Simulation summary

BEEF-vdW run on Sn3STe2 (No. 8) (remark: doubtful) finished: me* = 0.17 m₀
DFT-r2SCAN run on KNa2TaO4 (No. 121) finished: me* = 0.60 m₀
r2SCAN+rVV10 run on C32H28N10O4S2 (No. 2) finished: me* = 2.30 m₀
DFT-r2SCAN run on PrWN3 (R3c) finished: me* = 1.10 m₀
rVV10 run on WMo2S5Se (No. 156) finished: me* = 0.69 m₀
DFT-r2SCAN run on zinc tetrafluoroberyllate (ZnBeF4) (No. 82) finished: me* = 0.73 m₀
DFT-r2SCAN run on Ca3Ti2O7 (No. 139) finished: me* = 0.65 m₀
DFT-r2SCAN run on CuSnSeF (No. 129) finished: me* = 0.30 m₀
r2SCAN+rVV10 run on Ba2SnS5 (No. 14) finished: me* = 1.20 m₀
DFT (LDA) run on C4H4I2ZnN2 (No. 15) finished: me* = 1.44 m₀
DFT-r2SCAN run on NaSrMg2F7 (No. 74) finished: me* = 0.55 m₀
r2SCAN+rVV10 run on Cs2GeSe4 (No. 12) finished: me* = 0.97 m₀